Calculated properties

Task: estimate the BEEF-vdW result for substitutional manganese on the iron site (site 2 of 5) in Fe₇CoB₄ [Amm2] (1 out of 21).
Answer: DOS within ~0.4 eV of EF 0.783 states/eV per atom, spin polarization P close to the Fermi level -24.64 %, total magnetization of the cell 44.36 μ_B and largest atomic spin magnetic moment 2.214 μ_B

Q: What does TM give for Ge₃Sn₄ [R3c]?
A: The DOS within ~0.4 eV of EF is 0.437 states/eV per atom.

Q: What does optB88-vdW give for substitutional gallium on the tin site (next to 3 In, 4 Ni and 2 Rh) in RhNi₅In₃Sn₃ [Pmm2] (1 out of 6)?
A: The DOS within ~0.4 eV of EF is 0.493 states/eV per atom.

Q: What does LAK give for ZrRh5 [P2/m]?
A: The DOS within ~0.4 eV of EF is 0.995 states/eV per atom.

Task: estimate the r²SCAN result for NiAs-type ScTe [P6₃/mmc].
Answer: DOS within ~0.4 eV of EF 0.752 states/eV per atom

Q: What does r²SCAN give for a neutral Al-on-Cu antisite in Cu2Al5 [R-3m] (49-atom cell)?
A: The DOS within ~0.4 eV of EF is 0.331 states/eV per atom.

Q: What does GGA-PBEsol give for Hf₂CoNi [Amm2]?
A: The DOS within ~0.4 eV of EF is 0.742 states/eV per atom.

Q: What does r2SCAN+SOC give for Pt₄Pd₃Au₅ [Cm]?
A: The DOS within ~0.4 eV of EF is 0.814 states/eV per atom.

Task: estimate the r²SCAN result for Ti₈Si₂C₃N [Cm] (shear strain of +4.5% between the [001] and [010] directions).
Answer: DOS within ~0.4 eV of EF 0.443 states/eV per atom, elastic strain energy 12.09 meV/atom and tangential stress 6.880 GPa

Task: estimate the HISS result for Sc substituting for Ta in rock-salt TaC [Fm-3m] (1 in 27).
Answer: DOS within ~0.4 eV of EF 0.218 states/eV per atom

Task: estimate the vdW-DF result for W₄NiGaS₈ [F-43m].
Answer: DOS within ~0.4 eV of EF 0.446 states/eV per atom

Task: estimate the WC result for a neutral Mn-on-Ge antisite in MnPt7Ge2Bi2 [I4/mmm] (24-atom cell).
Answer: DOS within ~0.4 eV of EF 0.586 states/eV per atom, spin polarization P close to the Fermi level 13.98 %, total magnetization of the cell 12.23 μ_B and largest atomic spin magnetic moment 4.106 μ_B

Task: estimate the r²SCAN result for substitutional mercury on the gallium site in Ta₂Fe₃Ga [P6₃/mmc] (1 out of 6).
Answer: DOS within ~0.4 eV of EF 0.706 states/eV per atom, spin polarization P close to the Fermi level 40.86 %, total magnetization of the cell 30.49 μ_B and largest atomic spin magnetic moment 2.120 μ_B

Task: estimate the r²SCAN result for substitutional carbon on the boron site in Hf₄In₂BN [P-3m1] (1 out of 4).
Answer: DOS within ~0.4 eV of EF 0.333 states/eV per atom

Task: estimate the rev-vdW-DF2 result for Nb₄Se₃S₅ [Cm] (Cm ordering, 58% unlike pairs).
Answer: DOS within ~0.4 eV of EF 0.542 states/eV per atom

Q: What does r²SCAN give for a neutral vacant germanium site (site 3 of 4) in Sn₃Ge₄Si₅ [Cm] (supercell of 24 atoms)?
A: The DOS within ~0.4 eV of EF is 0.183 states/eV per atom.

Task: estimate the rev-vdW-DF2 result for Mo₂TiPtSe₈ [P2/m] (external pressure of 2 GPa).
Answer: DOS within ~0.4 eV of EF 0.659 states/eV per atom

Task: estimate the AM05 result for CaCdZn2 [P21/m].
Answer: DOS within ~0.4 eV of EF 0.506 states/eV per atom

Task: estimate the r²SCAN result for BaPdRuGe₂ [I-4m2].
Answer: DOS within ~0.4 eV of EF 0.336 states/eV per atom

Task: estimate the HSE result for Hf₅ZrC₃N₃ [P3m1].
Answer: DOS within ~0.4 eV of EF 0.184 states/eV per atom

Task: estimate the BEEF-vdW result for Au4Ge4BiSb3 [P3m1].
Answer: DOS within ~0.4 eV of EF 0.530 states/eV per atom and E_mix (ref. AuGeBi and AuGeSb, both P3m1) 2.865 meV/atom

Q: What does GGA-PBEsol give for Y9ZnGa2 [Cmmm]?
A: The DOS within ~0.4 eV of EF is 1.183 states/eV per atom.

Task: estimate the HSE12s result for Zr₄TeSe [C2/m].
Answer: DOS within ~0.4 eV of EF 0.454 states/eV per atom

Task: estimate the DFT-LDA result for TaCo₄Cu [F-43m].
Answer: DOS within ~0.4 eV of EF 1.334 states/eV per atom, spin polarization P close to the Fermi level -42.01 % and largest atomic spin magnetic moment 0.742 μ_B